Calculated properties

According to r2SCAN with HSE06 band edges, N$_{O}$ in tetragonal barium tungstate (Δμ at the growth limit of lowest defect ΔH$_{f}$) has an E$_{form}$ at the VBM (q = +3) of -2.01 eV, an E$_{form}$ at the VBM (q = +2) of -1.15 eV, an E$_{form}$ at the VBM (q = 0) of 2.60 eV and an E$_{form}$ at the VBM (q = -1) of 5.30 eV.

At the r2SCAN+U and HSE06 level, Rb$_{2}$CoF$_{4}$ (space group I4/mmm) shows a static k value of 5.9.

At the HSE level, RaBi2O4 (space group C2/m) shows a calculated direct band gap of 3.70 eV, a calculated E$_{g}$ (with SOC) of 3.53 eV and a calculated smallest direct gap including spin–orbit coupling (SOC) of 3.55 eV.

At the r²SCAN level, Ag$_{2}$ZnAl (space group P4/mmm) shows an electron occupation of the 4d subshell per silver atom of 9.8, a centre of gravity of the occupied Ag 4d states with respect to the Fermi energy of -6.00 eV, an electron occupation of the 3d subshell per zinc atom of 10, a centre of gravity of the occupied Zn 3d states with respect to the Fermi energy of -8.16 eV, an electron occupation of the 3p subshell per aluminum atom of 2.9 and a centre of gravity of the occupied Al 3p states with respect to the Fermi energy of -4.04 eV.